Computed values

Within DFT-r2SCAN, the Cl_O–Y_Al pair in alpha-Al2O3 [R-3c, #167] (remark: the host may rearrange around Cl_O–Y_Al(-1)) is found to have a metastable charge-state transition level (0/-) referenced to the VBM of 7.18 eV.